Calculated properties

According to r²SCAN+D4, Cu2InGaTe2Se2 [P1] has a unit cell volume of 204.4 Å³, a number of atoms in the cell of 8 and a volume per atom of 25.54 Å³. At the r²SCAN+rVV10 level, tetragonal Zn3Fe2 [I4/mmm] shows a unit cell volume (Z = 2) of 129.4 Å³. At the BEEF-vdW level, ThCr2Si2-type Co2SmP2 shows a unit cell volume of 148.7 Å³, a number of atoms in the cell of 10 and a volume per atom of 14.87 Å³. According to DFT-r2SCAN, monoclinic In3Rh2La3 [C2/m] has a unit cell volume (16 atoms) of 418.1 Å³ and a volume per atom of 26.13 Å³. According to rev-vdW-DF2, rhombohedral SiGe2C [R3m] has a unit cell volume (hexagonal axes) of 192.2 Å³, a number of atoms in the cell of 12 and a volume per atom of 16.02 Å³. According to BEEF-vdW, Ti8Cr [I4/mmm] has a unit cell volume of 297.9 Å³, a number of formula units Z of 2 and a volume per atom of 16.55 Å³. At the SevenNet-0 (machine-learned potential) level, tetragonal HfZrBa2O6 [P4/mmm] shows a unit cell volume of 151.2 Å³ and a number of atoms in the cell of 10. According to DFT-r2SCAN, monoclinic Sn5Ge4 [C2/m] has a unit cell volume (Z = 4) of 1062 Å³. According to DFT-r2SCAN, orthorhombic MnLa2As2Se [Pmmn] has a unit cell volume (Z = 2) of 322.3 Å³. According to DFT-r2SCAN, Cs3In2I5 [C2/m] has a unit cell volume (20 atoms) of 1035 Å³ and a volume per atom of 51.74 Å³. At the DFT-PBEsol level, rhombohedral Ni4CaS6O2 [R-3m] shows a unit cell volume (hexagonal axes, 39 atoms) of 710.5 Å³. According to WC, rhombohedral STO [R3m] has a unit cell volume (hexagonal axes) of 177.8 Å³ and a number of atoms in the cell of 15. At the PET-OMat-S (machine-learned potential) level, monoclinic NiY2F8 [C2/m] shows a unit cell volume (22 atoms) of 295.6 Å³. At the r²SCAN+rVV10 level, monoclinic TaYF8 [P21] shows a unit cell volume (Z = 2) of 330.0 Å³. At the r²SCAN+D3 level, rhombohedral BiSbTe3 [R3m] shows a unit cell volume (hexagonal axes, Z = 3) of 508.6 Å³ and a volume per atom of 33.91 Å³. At the DFT-PBEsol level, Fe3Co4 [I4/mmm] shows a unit cell volume (14 atoms) of 152.6 Å³ and a volume per atom of 10.90 Å³. At the DFT-r2SCAN level, cubic ZnLu3As3Te [I-43m] shows a unit cell volume (Z = 8) of 1529 Å³ and a volume per atom of 23.89 Å³. According to DFT-PBEsol, tetragonal PdHf2H2 [I4/mmm] has a unit cell volume of 122.0 Å³, a number of atoms in the cell of 10 and a volume per atom of 12.20 Å³. According to DFT-PBE, LiInS2 [R32] has a unit cell volume (hexagonal axes, 36 atoms) of 1051 Å³. According to DFT-PBEsol, tetragonal Pt2Sc2Mg [P4/mbm] has a unit cell volume (Z = 2) of 186.7 Å³. According to vdW-DF3-opt2, rhombohedral Sn3NO4F3 [R3] has a unit cell volume (hexagonal axes) of 567.7 Å³, a number of formula units Z of 3 and a volume per atom of 17.20 Å³. According to HSE12s, cubic Al4MgLi [F-43m] has a unit cell volume of 442.7 Å³ and a number of formula units Z of 4. At the r²SCAN+rVV10 level, Li2Te·2H2O [Cmmm] shows a unit cell volume (Z = 2) of 226.6 Å³. According to DFT-PBEsol, tetragonal GaZnMg [I4mm] has a unit cell volume of 105.5 Å³ and a number of atoms in the cell of 6.